First-principles data

Calculations on orthorhombic CsCuS (space group No. 63) with r²SCAN+rVV10 yield an rms displacement of S along the a axis at 298 K of 0.205 angstrom, a square root of the b-axis mean-square displacement of S at 298 K of 0.145 angstrom and an rms displacement of S along c at 298 K of 0.146 angstrom.

Calculations on danburite (CaSi2B2O8) with DFT-r2SCAN yield an rms displacement of Ca along the a axis at 298 K of 0.086 angstrom, a square root of the b-axis mean-square displacement of Ca at 298 K of 0.082 angstrom, an rms displacement of Ca along c at 298 K of 0.078 angstrom, an rms displacement of Si along the a axis at 298 K of 0.062 angstrom, a square root of the b-axis mean-square displacement of Si at 298 K of 0.058 angstrom and an rms displacement of Si along c at 298 K of 0.056 angstrom.

With r²SCAN+rVV10, we obtain for moncheite (PtTe2) an rms displacement of Pt along c at 298 K of 0.096 angstrom, a root-mean-square displacement of platinum perpendicular to the c axis at 298 K of 0.072 angstrom, an rms displacement of Te along c at 298 K of 0.097 angstrom and a root-mean-square displacement of tellurium perpendicular to the c axis at 298 K of 0.082 angstrom.

With DFT-r2SCAN, we obtain for orthorhombic LaRhO3 an rms displacement of La along the a axis at 298 K of 0.074 angstrom, a square root of the b-axis mean-square displacement of La at 298 K of 0.071 angstrom, an rms displacement of La along c at 298 K of 0.074 angstrom, an rms displacement of Rh along the a axis at 298 K of 0.057 angstrom, a square root of the b-axis mean-square displacement of Rh at 298 K of 0.055 angstrom and an rms displacement of Rh along c at 298 K of 0.058 angstrom.

With DFT-r2SCAN, we obtain for monoclinic La2O2(CO3) (space group No. 15) an rms displacement of O along the a axis at 298 K of 0.111 angstrom, a square root of the b-axis mean-square displacement of O at 298 K of 0.113 angstrom and an rms displacement of O along c at 298 K of 0.088 angstrom.

With r²SCAN+rVV10, we obtain for rhombohedral ordered Bi2Te1.5S1.5 (space group No. 160) an rms displacement of Bi along c at 298 K of 0.131 angstrom, a root-mean-square displacement of bismuth perpendicular to the c axis at 298 K of 0.109 angstrom, an rms displacement of Te along c at 298 K of 0.121 angstrom, a root-mean-square displacement of tellurium perpendicular to the c axis at 298 K of 0.103 angstrom, an rms displacement of S along c at 298 K of 0.118 angstrom and a root-mean-square displacement of sulfur perpendicular to the c axis at 298 K of 0.109 angstrom.

With r²SCAN+U, we obtain for rhombohedral In2AlVO6 (space group No. 146) an rms displacement of O along c at 298 K of 0.076 angstrom and a root-mean-square displacement of oxygen perpendicular to the c axis at 298 K of 0.069 angstrom.

With DFT-r2SCAN, we obtain for hexagonal La3NiAlS7 (space group No. 173) an rms displacement of S along c at 298 K of 0.097 angstrom and a root-mean-square displacement of sulfur perpendicular to the c axis at 298 K of 0.095 angstrom.

Calculations on monoclinic Ca2B2O5 (space group No. 14) with DFT-r2SCAN yield an rms displacement of O along the a axis at 298 K of 0.111 angstrom, a square root of the b-axis mean-square displacement of O at 298 K of 0.089 angstrom and an rms displacement of O along c at 298 K of 0.087 angstrom.

Calculations on tetragonal SnRuSbO6 (space group No. 102) with DFT-r2SCAN yield an rms displacement of O along c at 298 K of 0.062 angstrom and a root-mean-square displacement of oxygen perpendicular to the c axis at 298 K of 0.078 angstrom.

With DFT-r2SCAN, we obtain for orthorhombic WMn2B4 (space group No. 71) an rms displacement of B along the a axis at 298 K of 0.057 angstrom, a square root of the b-axis mean-square displacement of B at 298 K of 0.063 angstrom and an rms displacement of B along c at 298 K of 0.061 angstrom.

Calculations on Sr2NdBiO6 (space group P21/c) with DFT-r2SCAN yield an rms displacement of Sr along the a axis at 298 K of 0.091 angstrom, a square root of the b-axis mean-square displacement of Sr at 298 K of 0.087 angstrom, an rms displacement of Sr along c at 298 K of 0.094 angstrom, an rms displacement of Nd along the a axis at 298 K of 0.071 angstrom, a square root of the b-axis mean-square displacement of Nd at 298 K of 0.068 angstrom and an rms displacement of Nd along c at 298 K of 0.073 angstrom.

Calculations on orpiment (As2S3) (space group No. 14) with r²SCAN+rVV10 yield an rms displacement of As along the a axis at 298 K of 0.131 angstrom, a square root of the b-axis mean-square displacement of As at 298 K of 0.139 angstrom, an rms displacement of As along c at 298 K of 0.105 angstrom, an rms displacement of S along the a axis at 298 K of 0.148 angstrom, a square root of the b-axis mean-square displacement of S at 298 K of 0.139 angstrom and an rms displacement of S along c at 298 K of 0.118 angstrom.

With r²SCAN+rVV10, we obtain for monoclinic Ga2TeSeS (space group No. 9) an rms displacement of Ga along the a axis at 298 K of 0.110 angstrom, a square root of the b-axis mean-square displacement of Ga at 298 K of 0.111 angstrom, an rms displacement of Ga along c at 298 K of 0.110 angstrom, an rms displacement of Te along the a axis at 298 K of 0.110 angstrom, a square root of the b-axis mean-square displacement of Te at 298 K of 0.103 angstrom and an rms displacement of Te along c at 298 K of 0.101 angstrom.

Calculations on olivine-type Mn2SiS4 with DFT-r2SCAN yield an rms displacement of S along the a axis at 298 K of 0.096 angstrom, a square root of the b-axis mean-square displacement of S at 298 K of 0.097 angstrom and an rms displacement of S along c at 298 K of 0.088 angstrom.

With r²SCAN+rVV10, we obtain for trigonal Sr2CaSe3 (space group No. 164) an rms displacement of Sr along c at 298 K of 0.096 angstrom, a root-mean-square displacement of strontium perpendicular to the c axis at 298 K of 0.095 angstrom, an rms displacement of Ca along c at 298 K of 0.098 angstrom, a root-mean-square displacement of calcium perpendicular to the c axis at 298 K of 0.101 angstrom, an rms displacement of Se along c at 298 K of 0.094 angstrom and a root-mean-square displacement of selenium perpendicular to the c axis at 298 K of 0.094 angstrom.